First-principles data

With Boltzmann equation in r²SCAN+U, we obtain for Zr₂W₂O₇ (space group Fd3̄m) (temperature: 300) a r2SCAN+U average phonon linewidth-to-frequency ratio at 300 K of 4.1 % and a wave-like tunneling fraction of the lattice thermal conductivity at 300 K from the Boltzmann transport equation with r2SCAN+U of 16.11 %.